r²SCAN+U run on orthorhombic RbBaMnO4 (Pnma) finished: mass per unit volume = 4.74 g/cm3, ΔE vs. competing phases = -29 meV per atom
DFT (PBEsol) run on tetragonal SmOsGe3 (I4mm), using the LaOsGe3 cell parameters finished: mean nearest-neighbour distance = 2.561 Å, average distance from the Sm site to its 17 nearest neighbors = 3.364 Å
DFT (r2SCAN) run on Na2MgRhF8 (Cmmm) finished: effective DOS Nv (T = 300 K) = 6.2e+20 per cm³, energy separation to the next valence band of the same spin = 0.35 eV, E_VBM − E_VBM(opposite spin) = 0.34 eV
r²SCAN+rVV10 run on monoclinic K2PaPuSe4 (P2/m) finished: saturation magnetization = 0.34 T, spin polarization ratio at the Fermi level = 100 %
DFT (r2SCAN) run on orthorhombic Sr2Rh4PtB4 (Fmmm) (remark: metallic, and in good metals electrons carry most of the heat) finished: B/G ratio = 1.88, longitudinal acoustic velocity = 5.75 km/s, transverse sound velocity = 3.21 km/s, mean acoustic wave velocity = 3.57 km/s, Debye temperature θD = 437 K, minimum lattice thermal conductivity κ_min = 1.1 W/m-K
DFT (r2SCAN) run on LaAg4Zn (F-43m) finished: imaginary dielectric function ε2 (interband only) at 0.5 eV = 46, imaginary dielectric function ε2 (interband only) at 0.75 eV = 53, imaginary dielectric function ε2 (interband only) at 1 eV = 37, imaginary dielectric function ε2 (interband only) at 1.25 eV = 29, imaginary dielectric function ε2 (interband only) at 1.5 eV = 39, imaginary dielectric function ε2 (interband only) at 2 eV = 19
r²SCAN+U shifted to the HSE06 gap run on triclinic Li2FeWO6 (P1) finished: refractive index at 589 nm in a direction 56° from the b axis = 2.58, n (λ = 589 nm, E at 27° to c) = 3.35, refractive index n at 34° from [100] (λ = 589 nm) = 3.87
r²SCAN + SOC run on MgMnCu4Ga2 (P4/mmm) finished: μ_orb of Cu (spins ∥ c) = 0.002 μB, local orbital moment on Cu for spin quantisation along the a axis = 0.002 μB
hybrid DFT (HSE06) run on HgCdSeS (R3m), Pm on Hg's site (remark: 4f levels left out) finished: (+/0) defect level above the top of the valence band = 0.69 eV, (+/0) defect level below the bottom of the conduction band = 0.00 eV
DFT (r2SCAN) run on rhombohedral W6Mo (R-3) finished: shear elastic modulus = 157 GPa, Young's modulus = 403 GPa, Poisson coefficient = 0.29, mass per unit volume = 17.9 g/cm3, hydrostatic bulk modulus = 313 GPa, A^U = 0.04
DFT (r2SCAN) run on TlFe2S2 (Cmcm), (041) surface, ending in Tl over S, from the bulk band edges finished: valence band maximum below the vacuum level = 3.6 eV
r²SCAN+U run on tetragonal CrVAsO6 (P4_2nm) finished: average on-site force constant of Cr = 381 N/m, average on-site force constant of V = 370 N/m, average on-site force constant of As = 479 N/m, average on-site force constant of O = 269 N/m
DFT (r2SCAN) run on orthorhombic Li4Ce3Sn4 (Immm) finished: volume = 24 A^3/atom
r²SCAN+rVV10 with HSE06 band edges run on Mg2CdZnSe4 (I-42m), Ce on Cd's site (remark: further charges may be stable) finished: unpaired-spin count for q = +1 = 1
DFT (r2SCAN) run on orthorhombic Mg5In (Cmmm) (remark: metallic, and in good metals electrons carry most of the heat) finished: B/G ratio = 1.90, longitudinal acoustic velocity = 4.99 km/s, transverse sound velocity = 2.77 km/s, mean acoustic wave velocity = 3.09 km/s, Debye temperature θD = 326 K, minimum lattice thermal conductivity κ_min = 0.74 W/m-K
DFT (r2SCAN) run on orthorhombic V12CrSi3 (Pmmm), (0 1 0) facet, outermost layer V4Si2, subsurface 2 V finished: workfunction = 4.3 eV